{"compound": "MnFeAl", "space_group": "I4mm", "method": "DFT-r2SCAN", "energy above the convex hull [meV per atom]": 96, "E_coh [eV per atom]": 3.97, "density of states at the Fermi level [per eV per atom]": 1.09, "unrenormalised electronic heat capacity coefficient [mJ/(mol K²)]": 7.68, "ρ_calc [g cm⁻³]": 5.74}
{"compound": "orthorhombic Zn2Ba3Ge3", "space_group": "Cmcm, orthorhombic", "method": "DFT-r2SCAN", "energy above the convex hull [meV per atom]": 83, "E_coh [eV per atom]": 3.13, "density of states at the Fermi level [per eV per atom]": 0.02, "unrenormalised electronic heat capacity coefficient [mJ/(mol K²)]": 0.40, "ρ_calc [g cm⁻³]": 5.79}
{"compound": "cubic GaV6Si", "space_group": "Pm-3, cubic", "method": "DFT-r2SCAN", "energy above the convex hull [meV per atom]": 27, "E_coh [eV per atom]": 4.81, "density of states at the Fermi level [per eV per atom]": 1.01, "unrenormalised electronic heat capacity coefficient [mJ/(mol K²)]": 19.04, "ρ_calc [g cm⁻³]": 6.39}
{"compound": "cubic Ni4AgNb", "space_group": "F-43m, cubic", "method": "PBEsol+DMFT", "Sommerfeld coefficient [mJ/(mol K²)]": 11.400}
{"compound": "monoclinic PdNi4Fe", "space_group": "C2/m, monoclinic", "method": "DFT-r2SCAN", "energy above the convex hull [meV per atom]": 51, "E_coh [eV per atom]": 4.61, "density of states at the Fermi level [per eV per atom]": 0.69, "unrenormalised electronic heat capacity coefficient [mJ/(mol K²)]": 9.72, "ρ_calc [g cm⁻³]": 9.52}
{"compound": "hexagonal Ni2Au3Ca", "space_group": "P6/mmm, hexagonal", "method": "PBEsol+DMFT", "Sommerfeld coefficient [mJ/(mol K²)]": 24.552}
{"compound": "tetragonal In2Co2LaB", "space_group": "P4/mmm, tetragonal", "method": "PBEsol+DMFT", "Sommerfeld coefficient [mJ/(mol K²)]": 34.188}
{"compound": "tetragonal FeCuSr2O6", "space_group": "P4/mmm, tetragonal", "method": "r2SCAN+U", "energy above the convex hull [meV per atom]": 62, "density of states at the Fermi level [per eV per atom]": 0.38, "unrenormalised electronic heat capacity coefficient [mJ/(mol K²)]": 8.8, "ρ_calc [g cm⁻³]": 5.75}
{"compound": "orthorhombic Fe3B4", "space_group": "Immm, orthorhombic", "method": "PBEsol+DMFT", "Sommerfeld coefficient [mJ/(mol K²)]": 45.717}
{"compound": "orthorhombic calcium scandate (CaSc2O4)", "space_group": "Pnma, orthorhombic", "method": "DFT-r2SCAN", "C_V at 50 K [J/(mol K)]": 9.8, "C_V at 100 K [J/(mol K)]": 45.5, "C_V at 200 K [J/(mol K)]": 107.1, "C_V at 298 K [J/(mol K)]": 136.5, "C_V at 600 K [J/(mol K)]": 163.1, "C_V at 1000 K [J/(mol K)]": 170.1}
{"compound": "tetragonal Al2Ga2Nd", "space_group": "I4/mmm, tetragonal", "method": "DFT-r2SCAN", "energy above the convex hull [meV per atom]": 4, "density of states at the Fermi level [per eV per atom]": 0.40, "unrenormalised electronic heat capacity coefficient [mJ/(mol K²)]": 4.75, "ρ_calc [g cm⁻³]": 5.72}
{"compound": "monoclinic NiHf2Ge", "space_group": "P21/m, monoclinic", "method": "DFT-r2SCAN", "energy above the convex hull [meV per atom]": 39, "E_coh [eV per atom]": 5.97, "density of states at the Fermi level [per eV per atom]": 0.61, "unrenormalised electronic heat capacity coefficient [mJ/(mol K²)]": 5.76, "ρ_calc [g cm⁻³]": 11.71, "formation enthalpy with spin-orbit coupling [eV per atom]": -0.659}
{"compound": "trigonal Rh3HfY2", "space_group": "P-3m1, trigonal", "method": "DFT-r2SCAN", "energy above the convex hull [meV per atom]": 39, "E_coh [eV per atom]": 6.01, "density of states at the Fermi level [per eV per atom]": 0.59, "unrenormalised electronic heat capacity coefficient [mJ/(mol K²)]": 8.28, "ρ_calc [g cm⁻³]": 9.69, "formation enthalpy with spin-orbit coupling [eV per atom]": -0.859}
{"compound": "monoclinic Ni2Hf6S", "space_group": "C2/m, monoclinic", "method": "DFT-r2SCAN", "energy above the convex hull [meV per atom]": 51, "E_coh [eV per atom]": 6.17, "density of states at the Fermi level [per eV per atom]": 0.75, "unrenormalised electronic heat capacity coefficient [mJ/(mol K²)]": 15.84, "ρ_calc [g cm⁻³]": 12.04, "formation enthalpy with spin-orbit coupling [eV per atom]": -0.565}
{"compound": "Ti5NbIn2", "space_group": "I4/mmm", "method": "DFT-r2SCAN", "energy above the convex hull [meV per atom]": 17, "E_coh [eV per atom]": 4.51, "density of states at the Fermi level [per eV per atom]": 0.72, "unrenormalised electronic heat capacity coefficient [mJ/(mol K²)]": 13.60, "ρ_calc [g cm⁻³]": 6.36}
{"compound": "orthorhombic Al3Ga4Y2", "space_group": "Cmce, orthorhombic", "method": "DFT-r2SCAN", "energy above the convex hull [meV per atom]": 26, "E_coh [eV per atom]": 3.86, "density of states at the Fermi level [per eV per atom]": 0.31, "unrenormalised electronic heat capacity coefficient [mJ/(mol K²)]": 6.66, "ρ_calc [g cm⁻³]": 5.23}
{"compound": "monoclinic MgSc5P6", "space_group": "C2/m, monoclinic", "method": "DFT-r2SCAN", "energy above the convex hull [meV per atom]": 76, "E_coh [eV per atom]": 4.97, "density of states at the Fermi level [per eV per atom]": 0.21, "unrenormalised electronic heat capacity coefficient [mJ/(mol K²)]": 5.9, "ρ_calc [g cm⁻³]": 3.18}
{"compound": "monoclinic La6GeSb5", "space_group": "C2/m, monoclinic", "method": "r2SCAN+rVV10", "energy above the convex hull [meV per atom]": 55, "E_coh [eV per atom]": 4.99, "density of states at the Fermi level [per eV per atom]": 0.53, "unrenormalised electronic heat capacity coefficient [mJ/(mol K²)]": 14.9, "ρ_calc [g cm⁻³]": 6.16, "formation enthalpy with spin-orbit coupling [eV per atom]": -1.381}
{"compound": "orthorhombic BiLa5Se4", "space_group": "Immm, orthorhombic", "method": "r2SCAN+rVV10", "energy above the convex hull [meV per atom]": 28, "E_coh [eV per atom]": 5.50, "density of states at the Fermi level [per eV per atom]": 0.56, "unrenormalised electronic heat capacity coefficient [mJ/(mol K²)]": 13.3, "ρ_calc [g cm⁻³]": 6.80, "formation enthalpy with spin-orbit coupling [eV per atom]": -2.050}
{"compound": "cubic GaCo4Y", "space_group": "F-43m, cubic", "method": "PBEsol+DMFT", "Sommerfeld coefficient [mJ/(mol K²)]": 81.30}
{"compound": "orthorhombic NiCo5Ir", "space_group": "Cmcm, orthorhombic", "method": "PBEsol+DMFT", "Sommerfeld coefficient [mJ/(mol K²)]": 69.951}
{"compound": "rhombohedral Cu2Ca2SrGe2", "space_group": "R-3m, rhombohedral", "method": "DFT-r2SCAN", "energy above the convex hull [meV per atom]": 60, "E_coh [eV per atom]": 3.55, "density of states at the Fermi level [per eV per atom]": 0.32, "unrenormalised electronic heat capacity coefficient [mJ/(mol K²)]": 5.25, "ρ_calc [g cm⁻³]": 4.44}
{"compound": "orthorhombic InNi2Ca2", "space_group": "Cmmm, orthorhombic", "method": "DFT-r2SCAN", "energy above the convex hull [meV per atom]": 72, "E_coh [eV per atom]": 3.41, "density of states at the Fermi level [per eV per atom]": 0.64, "unrenormalised electronic heat capacity coefficient [mJ/(mol K²)]": 7.55, "ρ_calc [g cm⁻³]": 4.85}
{"compound": "tetragonal Sn2Pt7MgP2", "space_group": "I4/mmm, tetragonal", "method": "DFT-r2SCAN", "energy above the convex hull [meV per atom]": 60, "E_coh [eV per atom]": 5.16, "density of states at the Fermi level [per eV per atom]": 0.49, "unrenormalised electronic heat capacity coefficient [mJ/(mol K²)]": 13.8, "ρ_calc [g cm⁻³]": 12.77, "formation enthalpy with spin-orbit coupling [eV per atom]": -0.570}